Simulation summary

When C14H6Cl2F4N6 (P2_1/c, #14) is calculated with r²SCAN+rVV10, the electrons per atom (filled shells, Cl 3p) is 5.0, the band centre from the valence band top (filled shells, Cl 3p) is -3.70 eV, the electrons per atom (filled shells, F 2p) is 5.2 and the band centre from the valence band top (filled shells, F 2p) is -6.50 eV. We ran r²SCAN on TaGe2 on 6H-SiC(000-1) and found that its interface energy is 2.33 J/m². We ran r²SCAN on Sr3Si4P6 (P2_1/m, #11) and found that its volume is 22.6 Å³/atom. When the (001) surface of Li4P2O8·4H2O (P2_1/c, #14) (terminated by H (out of OH) over O (out of OH), O, H, H, H, O, PO, LiO, O, 2 Li, O, LiO, PO, O, H, H, H, O, OH, OH and O, from the bulk band edges) is calculated with r²SCAN, the surface ionization energy is 6.75 eV.